Simulation summary

the study of adsorption in HSE06+D4 (starting from r2SCAN+rVV10's structures) predicts that the ZrGeTe3(001) surface [#62] has a CO adsorption energy (HSE06+D4) of -0.22 eV.

the study of adsorption in HSE06+D4 (starting from r2SCAN+rVV10's structures) gives the (001) surface of MnTa4C2S4 [P2/m] a CO adsorption energy (HSE06+D4) of -0.96 eV.